Simulation summary

Within hybrid DFT (HSE06), calcite CaCO₃ is found to have a unit-cell volume (hexagonal axes) of 372.0 Å³ and a number of formula units Z of 6.

Within hybrid DFT (HSE06), Hg₅Se₄Te in R3m, no. 160 is found to have a unit cell volume (hexagonal axes) of 918.5 Å³, a number of formula units Z of 3 and a volume per atom of 30.62 Å³.

Zr₄Si₃Sb₅ in P4̄m2, no. 115 was studied in DFT (r2SCAN), where its unit cell volume (12 atoms) equals 255.7 Å³ and its volume per atom equals 21.31 Å³.

AlPb2TaO6 in Pmm2 was studied in SevenNet-l3i5 (machine-learned potential), where its conventional cell volume equals 125.9 Å³, its number of atoms in the cell equals 10 and its volume per atom equals 12.59 Å³.

Within DFT-LDA, Ga₃P₂As in P3m1, no. 156 is found to have a unit cell volume (Z = 1) of 123.1 Å³.

B1 HfC was studied in DFT-LDA, where its unit cell volume equals 95.86 Å³ and its number of formula units Z equals 4.

Within DFT (r2SCAN), SrAg3GaSe4 in I222 is found to have a cell volume (Z = 2) of 424.4 Å³ and a volume per atom of 23.58 Å³.

Within DFT-LDA, alpha-SnO is found to have a unit cell volume (Z = 2) of 66.67 Å³ and a volume per atom of 16.67 Å³.